r2SCAN meta-GGA run on Ag2CuPd3 [Cmmm, #65] finished: (ρλ)_max (worst transport axis) = 12.8 ×10⁻¹⁶ Ω m²
r²SCAN+rVV10 run on Bi2Tl5Cs [Immm, #71] finished: (ρλ)_max (worst transport axis) = 34.2 ×10⁻¹⁶ Ω m²
r2SCAN meta-GGA run on RuCoFe2P2 [Pmc2_1, #26] finished: (ρλ)_max (worst transport axis) = 34.0 ×10⁻¹⁶ Ω m², degree of transport spin polarisation = 34 %
r²SCAN+rVV10 run on La5SbS4 [Immm, #71] finished: (ρλ)_max (worst transport axis) = 24.7 ×10⁻¹⁶ Ω m²
r2SCAN meta-GGA run on Al2Cu4Sr [I4/mcm, #140] finished: (ρλ)_max (worst transport axis) = 16.8 ×10⁻¹⁶ Ω m²
r²SCAN+rVV10 run on Ba3La3MgTe8 [R-3m] finished: (ρλ)_max (worst transport axis) = 59.3 ×10⁻¹⁶ Ω m²
r2SCAN meta-GGA run on In3Ho5 [P6_3/mcm, #193] finished: (ρλ)_max (worst transport axis) = 33.1 ×10⁻¹⁶ Ω m²
r2SCAN meta-GGA run on Y5RuPt2 [Pbam] finished: (ρλ)_max (worst transport axis) = 44.0 ×10⁻¹⁶ Ω m²